Simulation summary

formula & space group & theory & result \\
\hline
RbCaScF$_{6}$ & Imma, no. 74 & DFT (r2SCAN) & m$_{h}$* along a 3.2 m0 \\
TlTcH$_{2}$Cl$_{8}$ & C2/m, no. 12 & r2SCAN+rVV10 & hole effective mass along the c axis 0.12 m0; hole effective mass perpendicular to the bc plane 7.0 m0; effective hole mass parallel to b 12 m0 \\
NaAgSnBr$_{4}$ & Imma, no. 74 & r2SCAN+rVV10 & hole effective mass along the c axis 1.3 m0; m$_{h}$* along a 2.9 m0; effective hole mass parallel to b 3.0 m0 \\
C$_{7}$H$_{9}$N$_{3}$S & P2$_{1}$/c, no. 14 & r2SCAN+rVV10 & hole effective mass along the c axis 3.5 m0; effective hole mass parallel to b 9.4 m0 \\